Computed values

r²SCAN with HSE06 band edges predicts that the point defect Y$_{\mathrm{Sc}}$ in ScY$_{3}$O$_{6}$ (R-3, No. 148) (3b (0 0 0.5), allowed μ$_{i}$ giving the lowest defect E$_{form}$) has a ΔH$_{f}$ (E$_{F}$ = E$_{VBM}$ + E$_{g}$/2) of 0.05 eV. r²SCAN+rVV10 with HSE06 band edges predicts that the point defect Ho$_{\mathrm{Sb}}$ in GeSb$_{4}$S$_{7}$ (P2$_{1}$/m, No. 11) (Wyck. 2e, frac. coords 0.85 0.25 0.45, defect's lowest-energy growth limit) (remark: further charges may be stable) has a ΔH$_{f}$ (E$_{F}$ = E$_{VBM}$ + E$_{g}$/2) of 0.40 eV. r²SCAN with HSE06 band edges predicts that the point defect Zn$_{\mathrm{Sn}}$ in Sn$_{2}$ZnO$_{5}$ (Cmcm, No. 63) (at the defect's most favorable μ limit) (remark: further charges may be stable) has a ΔH$_{f}$ (E$_{F}$ = E$_{VBM}$ + E$_{g}$/2) of 2.21 eV. r²SCAN with HSE06 band edges gives the point defect Li$_{\mathrm{Mg}}$ in trirutile Ta$_{2}$MgO$_{6}$ (at the defect's most favorable μ limit) (remark: further charges may be stable) a ΔH$_{f}$ (E$_{F}$ = E$_{VBM}$ + E$_{g}$/2) of 0.25 eV. r²SCAN with HSE06 band edges gives O vacancy in Ba2Y(CO3)2F3 (Pbcn) (site 8d at 0.2 0.12 0.86, in the growth that favours it most) (remark: further charges may be stable) a ΔH$_{f}$ (E$_{F}$ = E$_{VBM}$ + E$_{g}$/2) of 2.16 eV. r²SCAN with HSE06 band edges predicts that the point defect La$_{\mathrm{Ca}}$ in CdCa$_{9}$O$_{10}$ (C2/m, No. 12) (Wyckoff position 4h (0, 0.3, 0.5), at the chemical potential limit most favourable to the defect) (remark: further charges may be stable) has a ΔH$_{f}$ (E$_{F}$ = E$_{VBM}$ + E$_{g}$/2) of 0.52 eV. r²SCAN with HSE06 band edges gives the point defect V$_{\mathrm{O}}$ in PdCaP$_{2}$O$_{7}$ (Imma, No. 74) (16j position, fractional coordinates 0.22, 0.14, 0.44, at the defect's most favourable allowed chemical potentials) (remark: further charges may be stable) a ΔH$_{f}$ (E$_{F}$ = E$_{VBM}$ + E$_{g}$/2) of 2.20 eV. r²SCAN+rVV10 with HSE06 band edges gives the point defect Te$_{\mathrm{S}}$ in Cd$_{3}$Mg$_{2}$TeS$_{4}$ (I-4m2, No. 119) (Wyckoff 4f, x = 0, y = 0.5, z = 0.64, most favourable chemical potentials for this defect) a ΔH$_{f}$ (E$_{F}$ = E$_{VBM}$ + E$_{g}$/2) of 0.49 eV. r²SCAN with HSE06 band edges predicts that F on S's site in InS (Pnnm) (in the growth that favours it most) has a ΔH$_{f}$ (E$_{F}$ = E$_{VBM}$ + E$_{g}$/2) of 0.32 eV. r²SCAN with HSE06 band edges gives the point defect Al$_{\mathrm{Ca}}$ in Al$_{2}$CaO$_{4}$ (P2$_{1}$/c, No. 14) (Wyck. 4e, frac. coords 0.0 0.21 0.13, defect's lowest-energy growth limit) a ΔH$_{f}$ (E$_{F}$ = E$_{VBM}$ + E$_{g}$/2) of 1.01 eV. r²SCAN with HSE06 band edges gives the point defect Cr$_{\mathrm{Mg}}$ in MgGe$_{2}$O$_{5}$ (P-1, No. 2) (at the defect's most favorable μ limit) (remark: further charges may be stable) a ΔH$_{f}$ (E$_{F}$ = E$_{VBM}$ + E$_{g}$/2) of -0.33 eV. r²SCAN with HSE06 band edges predicts that the point defect N$_{\mathrm{Te}}$ in Y$_{2}$O$_{2}$Te (I4/mmm, No. 139) (at the defect's most favorable μ limit) has a ΔH$_{f}$ (E$_{F}$ = E$_{VBM}$ + E$_{g}$/2) of 2.15 eV. r²SCAN+rVV10 with HSE06 band edges predicts that S on Br's site in Y6PdBr10 (P-1) (site 2i at 0.45 0.82 0.09, in the growth that favours it most) (remark: further charges may be stable) has a ΔH$_{f}$ (E$_{F}$ = E$_{VBM}$ + E$_{g}$/2) of 0.58 eV. r²SCAN+rVV10 with HSE06 band edges predicts that the point defect F$_{\mathrm{Se}}$ in CdAg$_{2}$SiTe$_{2}$Se$_{2}$ (C2, No. 5) (at the defect's most favorable μ limit) (remark: further charges may be stable) has a ΔH$_{f}$ (E$_{F}$ = E$_{VBM}$ + E$_{g}$/2) of 1.34 eV. r²SCAN with HSE06 band edges predicts that the point defect V$_{\mathrm{P}}$ in chalcopyrite CdGeP$_{2}$ (I-42d, No. 122) (at the defect's most favorable μ limit) has a ΔH$_{f}$ (E$_{F}$ = E$_{VBM}$ + E$_{g}$/2) of 1.59 eV. r²SCAN+rVV10 with HSE06 band edges gives V_Sr in monoclinic Sr₂ZnBiP (#11) (crystallographic site 2e at (0.19, 0.25, 0.39), synthesis conditions most favoring the defect) a ΔH$_{f}$ (E$_{F}$ = E$_{VBM}$ + E$_{g}$/2) of 2.09 eV. r²SCAN with HSE06 band edges gives the point defect N$_{\mathrm{O}}$ in β-Li$_{3}$PO$_{4}$ (4b (0.21 0.69 0.4), allowed μ$_{i}$ giving the lowest defect E$_{form}$) a ΔH$_{f}$ (E$_{F}$ = E$_{VBM}$ + E$_{g}$/2) of 1.57 eV. r²SCAN+rVV10 with HSE06 band edges gives the point defect As$_{\mathrm{Se}}$ in 2H β-GaSe (at the defect's most favorable μ limit) a ΔH$_{f}$ (E$_{F}$ = E$_{VBM}$ + E$_{g}$/2) of 0.45 eV. r²SCAN with HSE06 band edges predicts that Sn on Zr's site in monoclinic ZrO2 (P21/c) (in the growth that favours it most) (remark: further charges may be stable) has a ΔH$_{f}$ (E$_{F}$ = E$_{VBM}$ + E$_{g}$/2) of 0.65 eV. r²SCAN+rVV10 with HSE06 band edges gives the point defect H$_{\mathrm{i}}$ in Ti$_{2}$RbBr$_{9}$ (P2/c, No. 13) (at the defect's most favorable μ limit) a ΔH$_{f}$ (E$_{F}$ = E$_{VBM}$ + E$_{g}$/2) of 0.96 eV. r²SCAN with HSE06 band edges predicts that the point defect Si$_{\mathrm{P}}$ in In$_{2}$CaP$_{2}$ (P6$_{3}$/mmc, No. 194) (at the defect's most favorable μ limit) has a ΔH$_{f}$ (E$_{F}$ = E$_{VBM}$ + E$_{g}$/2) of 0.30 eV. r²SCAN+rVV10 with HSE06 band edges predicts that the point defect V$_{\mathrm{Al}}$ in AlGaAg$_{2}$Te$_{4}$ (I-4, No. 82) (at the defect's most favorable μ limit) (remark: further charges may be stable) has a ΔH$_{f}$ (E$_{F}$ = E$_{VBM}$ + E$_{g}$/2) of 0.97 eV. r²SCAN with HSE06 band edges gives interstitial Ta in LiTa3O8 (C2/c) (in the growth that favours it most) (remark: further charges may be stable) a ΔH$_{f}$ (E$_{F}$ = E$_{VBM}$ + E$_{g}$/2) of -5.01 eV. r²SCAN+rVV10 with HSE06 band edges gives the point defect Na$_{\mathrm{Hg}}$ in HgNa$_{4}$P$_{2}$ (R-3m, No. 166) (at the defect's most favorable μ limit) (remark: further charges may be stable) a ΔH$_{f}$ (E$_{F}$ = E$_{VBM}$ + E$_{g}$/2) of 1.21 eV. r²SCAN with HSE06 band edges predicts that the point defect Be$_{\mathrm{B}}$ in Ra$_{2}$B$_{5}$O$_{9}$I (Pnn2, No. 34) (4c site (0.18, 0.3, 0.5), most favorable growth conditions for this defect) (remark: further charges may be stable) has a ΔH$_{f}$ (E$_{F}$ = E$_{VBM}$ + E$_{g}$/2) of 0.83 eV. r²SCAN with HSE06 band edges predicts that the point defect N$_{\mathrm{O}}$ in BiBa$_{2}$O$_{4}$ (P1, No. 1) (Wyckoff position 1a at (0.66, 0.68, 0.86), chemical potentials most favourable to the defect) (remark: further charges may be stable) has a ΔH$_{f}$ (E$_{F}$ = E$_{VBM}$ + E$_{g}$/2) of 3.90 eV. r²SCAN with HSE06 band edges gives the point defect Ge$_{\mathrm{In}}$ in InIrZrMg (F-43m, No. 216) (at the defect's most favorable μ limit) a ΔH$_{f}$ (E$_{F}$ = E$_{VBM}$ + E$_{g}$/2) of 0.90 eV. r²SCAN with HSE06 band edges predicts that the point defect Zr$_{\mathrm{La}}$ in ZnLa$_{2}$BaO$_{5}$ (I4/mcm, No. 140) (at the defect's most favorable μ limit) (remark: further charges may be stable) has a ΔH$_{f}$ (E$_{F}$ = E$_{VBM}$ + E$_{g}$/2) of 1.54 eV. r²SCAN with HSE06 band edges gives the point defect V$_{\mathrm{P}}$ in AlGaP$_{2}$ (R3m, No. 160) (Wyckoff position 3a at (0, 0, 0.62), chemical potentials most favourable to the defect) (remark: further charges may be stable) a ΔH$_{f}$ (E$_{F}$ = E$_{VBM}$ + E$_{g}$/2) of 3.01 eV. r²SCAN with HSE06 band edges predicts that Si vacancy in LaSiP3 (P21/c) (in the growth that favours it most) (remark: further charges may be stable) has a ΔH$_{f}$ (E$_{F}$ = E$_{VBM}$ + E$_{g}$/2) of 1.14 eV. r²SCAN+rVV10 with HSE06 band edges gives the point defect Mg$_{\mathrm{Na}}$ in DyNa$_{3}$Cl$_{6}$ (P2$_{1}$/c, No. 14) (Wyckoff position 2a at (0, 0, 0), chemical potentials most favourable to the defect) (remark: further charges may be stable) a ΔH$_{f}$ (E$_{F}$ = E$_{VBM}$ + E$_{g}$/2) of -0.97 eV. r²SCAN with HSE06 band edges gives the point defect S$_{\mathrm{i}}$ in Ag$_{5}$KS$_{3}$ (P-62c, No. 190) (at the defect's most favorable μ limit) (remark: further charges may be stable) a ΔH$_{f}$ (E$_{F}$ = E$_{VBM}$ + E$_{g}$/2) of 0.83 eV.